Computed values

Crystal	Symmetry	Case	Functional	Electron-phonon coupling λ in r2SCAN, with any correction for spin-orbit coupling
monoclinic C5Mo2V4	C2/m	spin-orbit: if heavy	linear response in r2SCAN	0.46